Formula  Symmetry  Case  Method  Remark  Result
Ba2CaFeV2F14  C2/c  -  r2SCAN+U  -  distance to the next valence band of its spin 0.00 eV; distance to the valence top of the other spin 1.76 eV
Ca4LaO(BO3)3  Cm  -  r²SCAN  signs depend on the cell's orientation  second-harmonic coefficient (d12) 1.68 pm/V; second-harmonic coefficient (d32) 1.16 pm/V; second-harmonic coefficient (d13) -1.07 pm/V; second-harmonic coefficient (d33) -0.77 pm/V; second-harmonic coefficient (d31) -0.37 pm/V; second-harmonic coefficient (d11) -0.04 pm/V
tetragonal Heusler Rh2MnSb  -  -  r²SCAN  -  volume 15.3 Å³/atom
SrAl2GeO6  C2/c  at 300 K  r²SCAN  -  median speed (heat carriers along the worst direction) 1.8 km/s; median lifetime (heat carriers along the worst direction) 4.7 ps
CuCoAlO4  P41  -  r2SCAN+U  -  quadrupole coupling size (Co) 9.73 MHz; highest NQR line (Co) 1.88 MHz; field gradient Vzz (Al) -0.96 ×10²¹ V/m²; field gradient's asymmetry (Al) 0.48; quadrupole coupling size (Al) 3.40 MHz; highest NQR line (Al) 0.979 MHz
Co7In  Fm-3m  on the lattice of Rh7In  PBEsol+DMFT  -  largest lasting moment of a d shell in the paramagnet 1.847 μB; largest instantaneous moment of a d shell 1.983 μB
CoTi2Se4  C2/m  -  r²SCAN  -  volume 19.0 Å³/atom
Mn3Rh5  Amm2  -  r²SCAN  -  states at the Fermi level 1.16 per eV per atom
ScNiIn  P-62m  -  LDA  -  energy of formation -0.55 eV/atom
P_Ge substitutional impurity at the NiGe(212)∥Ge(001) interface  -  0.78 x 10^14 cm^-2  r²SCAN  the contact is strongly strained; the reference site may not be converged; an idealized interface; this method failed its lab check  segregation energy (from the interior of Ge) -1.12 eV; segregation energy (from the interior of NiGe) -0.19 eV
La2Au3Ge  Pmm2  -  r²SCAN  -  bulk modulus 84 GPa
Sr4Au7  R-3m  -  r2SCAN+rVV10  -  bulk modulus 55 GPa